When rock-salt europium monoxide is calculated with LAK, the total moment μ_tot is 7.0 μB per formula unit.
We ran HSE06 on MoZr3Se6 [R-3] (remark: another spin order may be lower) and found that its total moment μ_tot is 1.79 μB per formula unit.
We ran r2SCAN on Ba6TiV5O18 [P1] (remark: another spin order may be lower) and found that its total moment μ_tot is 5.01 μB per formula unit.
We ran r2SCAN on HgPt6Rb2 [P-3m1] and found that its total moment μ_tot is 0.00 μB per formula unit.